First-principles data

## VTaC in R3m
PBEsol+DMFT results
electronic heat capacity coefficient γ: 5.907 mJ/(mol K²)